Pd₄Se (palladium selenide) [P4̄2₁c]; DFT (r2SCAN); volume-specific absorption cross-section σ_abs/V of a small sphere in H₂O (400–700 nm): 17 μm²/μm³; volume-specific absorption cross-section σ_abs/V of a small sphere in H₂O (700–1350 nm): 5.5 μm²/μm³
Mn₂NbSi (manganese niobium silicide) [Fm3̄m]; DFT (r2SCAN); V/N: 14.0 Å³ per atom
Ba₂AlCrTe₅ (barium aluminum chromium telluride) [Cmc2₁]; r²SCAN+rVV10; magnitude of the Cr quadrupole coupling constant: 2.04 MHz; highest nuclear quadrupole resonance frequency of chromium: 1.16 MHz
tetragonal TiAl(101) grown on marcasite-type OsSb₂(010); r²SCAN+rVV10 (remark: this method failed a lab check: work of separation); work of separation: 2.37 J m⁻²
MgFe3B4 [Cmcm]; DFT (r2SCAN); Fe 3d partial density of states at the Fermi level per eV per Fe atom: 0.56; B 2p partial density of states at the Fermi level per eV per B atom: 0.080
La₆MoO₁₂ (lanthanum molybdenum oxide) [R3̄], vacancy on the O sublattice (V_O), site 18f at 0.04 0.18 0.89; r²SCAN with HSE06 band edges (remark: further charges may be stable); emission linewidth at 300 K for hole capture by the +1 charge state: 0.61 eV
C₁₀H₁₆BrN₃ [Cc]; r²SCAN+rVV10; slope of Eg versus pressure: -82.2 meV/GPa; calculated band gap volume deformation potential: 0.87 eV; calculated direct band gap deformation potential ∂Eg,dir/∂ln V: 0.73 eV; bulk modulus (K): 10.6 GPa
BaCaAg₂Zn₂ intermetallic [P3̄m1]; DFT (r2SCAN); mean Bader basin volume V_Bader of Ba: 30.7 Å³; mean Bader basin volume V_Bader of Ca: 14.1 Å³; mean Bader basin volume V_Bader of Ag: 30.1 Å³; mean Bader basin volume V_Bader of Zn: 23.9 Å³
Sr₁₀N₅Br₄Cl [R3̄m]; DFT (r2SCAN); me*: 0.64 mₑ
Sc₂Pd₃Sn₂ intermetallic [R3m], (112̄0)-oriented surface, 4.5 Å film; r²SCAN+SOC (remark: doubtful: it includes the strain energy of another functional's geometry); surface energy per unit area: 1.22 J m⁻²
MnFe₄Pt₁₅ intermetallic [P4/mmm]; DFT (r2SCAN); Mn-site μ_spin magnitude (incl. SOC): 4.10 μB; Fe-site μ_spin magnitude (incl. SOC): 3.59 μB
KBaPSe4 [Pnma]; r²SCAN+rVV10; magnitude of the Ba quadrupole coupling constant: 34.1 MHz; highest nuclear quadrupole resonance frequency of barium: 17.5 MHz; P-site Vzz: 0.73 ×10²¹ V/m²; η of the EFG at P: 0.06
LaY₃Sc₄O₁₂ (lanthanum yttrium scandium oxide) [Pm]; hybrid DFT (HSE06); V/N: 12.5 Å³ per atom
CdZn₃Sb₈ (cadmium zinc antimonide) [P2₁], temperature: 600, bands: hse06, carriers: electrons, doping: 19; perturbation theory (r²SCAN); AMSET input high-frequency relative permittivity: 12.8
Na2Ba4Tc2O11 [Amm2]; r²SCAN shifted to the HSE06 gap; long-wavelength limit of the optical refractive index n∞: 2.26; electronic contribution to the dielectric constant: 5.12; n at 589 nm: 1.21; static electronic birefringence: 0.173; Δn(589 nm): 0.764; direct absorption edge (α = 1 μm⁻¹): 1.55 eV
rhombohedral GeTe(112̄0) on ferroelectric orthorhombic ZrO₂(110); r²SCAN+rVV10 with HSE06 band edges; band offset VBM(GeTe) − VBM(ZrO₂): 4.00 eV; band offset CBM(GeTe) − CBM(ZrO₂): -0.797 eV